Simulation summary

## Pb2FeH6 (space group #225)
r²SCAN results
volume of the conventional unit cell (Z = 4): 397.4 Å³

## TiOF2 (space group #6)
HSE06 results
volume of the conventional unit cell: 167.8 Å³
number of atoms in the cell: 12
volume per atom: 13.98 Å³

## Ca2AsBr (space group P3m1)
PBEsol results
volume of the conventional unit cell: 123.2 Å³
number of atoms in the cell: 4

## Y3NbO7 (space group Cmcm)
SevenNet-l3i5 (machine-learned potential) results
volume of the conventional unit cell (Z = 4): 593.7 Å³

## NiCo2Ge2 (space group #187)
r²SCAN results
remark: not the ground state
volume of the conventional unit cell (Z = 1): 64.15 Å³

## YAgS2 (space group #1)
r²SCAN results
volume of the conventional unit cell: 265.1 Å³
number of atoms in the cell: 12

## Bi25FeO39 (space group #1)
r²SCAN+U results
volume of the conventional unit cell: 1075 Å³
number of formula units Z: 1
volume per atom: 16.54 Å³

## Y2AlCo2Ir (space group #12)
MACE-MPA-0 (machine-learned potential) results
volume of the conventional unit cell: 202.5 Å³
number of atoms in the cell: 12

## SrNi2ZnF8 (space group #65)
HSE06 results
volume of the conventional unit cell (24 atoms): 317.6 Å³
volume per atom: 13.23 Å³

## PrPdGa3 (space group I-4m2)
r²SCAN results
volume of the conventional unit cell: 192.1 Å³
number of formula units Z: 2
volume per atom: 19.21 Å³

## Ca2AgInO4 (space group #123)
SevenNet-0 (machine-learned potential) results
volume of the conventional unit cell (Z = 1): 140.7 Å³

## Cr2Cu5Ga3 (space group #11)
r²SCAN results
volume of the conventional unit cell: 519.2 Å³
number of atoms in the cell: 40

## Li3AgSr4As4 (space group #121)
PBEsol results
volume of the conventional unit cell (24 atoms): 552.1 Å³

## MnOF2 (space group P4/mbm)
r²SCAN+U results
volume of the conventional unit cell (Z = 2): 102.7 Å³

## Re2IrAl3Ge2 (space group #99)
r²SCAN results
volume of the conventional unit cell: 113.4 Å³
number of formula units Z: 1

## Os2Si3 (space group #60)
SCAN results
volume of the conventional unit cell: 551.6 Å³
number of formula units Z: 8

## In2HfSe3 (space group #11)
r²SCAN+rVV10 results
volume of the conventional unit cell: 322.4 Å³
number of atoms in the cell: 12
volume per atom: 26.87 Å³

## Sr4GeS5 (space group #79)
r²SCAN results
volume of the conventional unit cell: 532.5 Å³
number of formula units Z: 2

## theta-Fe4Al13 (space group C2/m)
revPBE results
volume of the conventional unit cell (Z = 6): 1490 Å³

## SrBiNbO5 (space group Cm)
r²SCAN results
volume of the conventional unit cell (Z = 4): 458.2 Å³

## Ti2Zr4B3C (space group #5)
TM results
volume of the conventional unit cell: 303.7 Å³
number of atoms in the cell: 20

## AgAu (space group #51)
r²SCAN results
volume of the conventional unit cell: 69.68 Å³
number of formula units Z: 2

## Cs2CeNi3S6 (space group #69)
r²SCAN+rVV10 results
volume of the conventional unit cell (96 atoms): 2361 Å³

## YGaGe2 (space group #123)
MS-B86bl results
volume of the conventional unit cell: 77.97 Å³
number of formula units Z: 1